DFT results

Task: estimate the r²SCAN result for Ru on CdTe(001).
Answer: specific interfacial energy 1.83 J/m^2

Task: estimate the r²SCAN result for Rh2P in contact with β-Ga2O3(100).
Answer: specific interfacial energy 2.02 J/m^2

Task: estimate the r²SCAN result for ZrSi in contact with Si(111), with segregated Be.
Answer: specific interfacial energy 0.90 J/m^2

Q: What does r²SCAN give for ScRu in contact with c-BN(001)?
A: The specific interfacial energy is 2.73 J/m^2.

Q: What does r²SCAN give for W5Si3 in contact with diamond(110)?
A: The specific interfacial energy is 3.64 J/m^2.

Q: What does r²SCAN give for ZrSi in contact with InP(001)?
A: The specific interfacial energy is 0.26 J/m^2.

Q: What does r²SCAN give for PtSb in contact with β-Ga2O3(100)?
A: The specific interfacial energy is 1.10 J/m^2.

Q: What does r²SCAN give for Ru2Si in contact with Si(001)?
A: The specific interfacial energy is 0.04 J/m^2.

Task: estimate the r²SCAN result for TiSi2 in contact with InAlAs2(001).
Answer: specific interfacial energy 1.29 J/m^2

Task: estimate the r²SCAN result for ZrRuSi in contact with O-terminated diamond(001).
Answer: specific interfacial energy -4.97 J/m^2

Task: estimate the r²SCAN result for Mo3Os in contact with Ge(110).
Answer: specific interfacial energy 1.10 J/m^2

Task: estimate the r²SCAN result for LaC2 in contact with Ge(001).
Answer: specific interfacial energy -0.21 J/m^2

Task: estimate the r²SCAN result for NiGe on SiGe(110).
Answer: specific interfacial energy 1.07 J/m^2

Q: What does r²SCAN give for CoSn2 in contact with AlN(000-1)?
A: The specific interfacial energy is 1.86 J/m^2.

Q: What does r²SCAN give for Ni3Ge on InAlAs2(110)?
A: The specific interfacial energy is 0.95 J/m^2.

Q: What does r²SCAN give for Ir2P on BeTe(001)?
A: The specific interfacial energy is 0.59 J/m^2.

Q: What does r²SCAN give for PtSi in contact with Si(110), with segregated La?
A: The specific interfacial energy is 0.19 J/m^2.

Q: What does r²SCAN give for LaCu2 in contact with InGaAs2(110)?
A: The specific interfacial energy is -1.09 J/m^2.

Q: What does r²SCAN give for Sc5Sn3 in contact with 4H-SiC(000-1)?
A: The specific interfacial energy is 1.21 J/m^2.

Task: estimate the r²SCAN result for AuPb2 on SiGe(001).
Answer: specific interfacial energy 0.62 J/m^2

Q: What does r²SCAN give for K in contact with ZnO(0001)?
A: The specific interfacial energy is 0.19 J/m^2.

Q: What does r²SCAN give for PdTe2 in contact with β-Ga2O3(001)?
A: The specific interfacial energy is 1.69 J/m^2.

Task: estimate the r²SCAN result for AuPb2 in contact with Si(001).
Answer: specific interfacial energy 0.62 J/m^2

Task: estimate the r²SCAN result for Pd3B in contact with ZnO(000-1).
Answer: specific interfacial energy 1.22 J/m^2

Task: estimate the r²SCAN result for YRh in contact with GaSb(110).
Answer: specific interfacial energy -0.34 J/m^2

Task: estimate the r²SCAN result for TiCu2Al in contact with Si(001).
Answer: specific interfacial energy 1.02 J/m^2

Task: estimate the r²SCAN result for Cu in contact with InP(110).
Answer: specific interfacial energy 1.02 J/m^2

Q: What does r²SCAN give for NiAs in contact with In2AsP(110)?
A: The specific interfacial energy is 0.778 J/m^2.

Q: What does r²SCAN give for ZrAg in contact with diamond(001)?
A: The specific interfacial energy is 2.11 J/m^2.

Q: What does r²SCAN give for VIr in contact with diamond(110)?
A: The specific interfacial energy is 3.96 J/m^2.

Q: What does r²SCAN give for ZrNi in contact with AlN(10-10)?
A: The specific interfacial energy is 1.48 J/m^2.

Q: What does r²SCAN give for HfGe2 in contact with F-terminated diamond(110)?
A: The specific interfacial energy is -3.23 J/m^2.